[r2SCAN+rVV10] orthorhombic Ca4AsNTe (Cmcm), T = 300 K: ω at 50% κph accumulation = 45 cm^-1, ω at 90% κph accumulation = 378 cm^-1
[r2SCAN+rVV10] tetragonal ZnBeTe2 (P-4m2), T = 600 K: ω at 50% κph accumulation = 48 cm^-1, ω at 90% κph accumulation = 94 cm^-1